GFN1-xTB (tight binding) run on CGe2 (Imm2) finished: unit-cell volume = 192.6 Å³, number of atoms in the cell = 12